Simulation summary

bulk Au2Al
functional: DFT-r2SCAN
volume change on formation from the elements: -3.06 %
formation enthalpy ΔHf: -92.1 kJ/mol
energy with respect to the most stable combination of other phases: -3.0 kJ/mol

titanium chromium boride Ti2CrB2 (space group P4/mbm)
functional: DFT-r2SCAN
ΔE_hull: 42 meV/atom
atomization energy per atom: 5.72 eV/atom
density of states at the Fermi energy: 0.41 per eV per atom
unenhanced Sommerfeld coefficient γ: 4.85 mJ/(mol K²)
theoretical density: 5.23 g/cm^3

amorphous Sn68Zn14Hf12Ge6 oxide
functional: r2SCAN+rVV10
remark: a learned potential made the glass
phonon entropy Sph (T = 300 K): 2.39 k_B per atom
zero-point vibrational energy: 68.4 meV/atom

h-ZrRuP (space group P-62m)
functional: DFT-r2SCAN
specific heat c at T = 300 K: 0.314 kJ/(kg K)
electronic heat capacity: 1.2 J/(mol K)

intermetallic NiPt2Cu (space group P4/mmm)
functional: DFT-r2SCAN
ΔE_hull: 24 meV/atom
atomization energy per atom: 5.11 eV/atom
density of states at the Fermi energy: 0.68 per eV per atom
unenhanced Sommerfeld coefficient γ: 6.40 mJ/(mol K²)
theoretical density: 16 g/cm^3
DFT+SOC formation energy: -0.122 eV/atom

AgHg2BSe4 (space group I-4)
functional: r2SCAN+rVV10, harmonic
first phonon band gap edge ratio from r2SCAN (upper/lower, 1 when there is no gap): 1.14
zero-point energy (r2SCAN): 31.0 meV/atom
r2SCAN vibrational entropy at 298 K: 338.4 J/(mol K)

strontium nickel rhodium arsenide SrNiRhAs2 (space group P4/nmm)
functional: DFT-r2SCAN
ΔE_hull: 6 meV/atom
atomization energy per atom: 4.33 eV/atom
density of states at the Fermi energy: 0.68 per eV per atom
unenhanced Sommerfeld coefficient γ: 7.95 mJ/(mol K²)
theoretical density: 7.49 g/cm^3

lanthanum cobalt telluride La12Co6Te (space group Im-3)
functional: PBEsol+DMFT at 600 K with a fixed double counting
spectral weight on magnetic ions normalised to the total at the poorer edge of the DMFT energy gap, assigned 0 if there is no gap or a broad band sets it: 0.00 %
electronic heat capacity coefficient by DMFT: 77.5 mJ/(mol K²)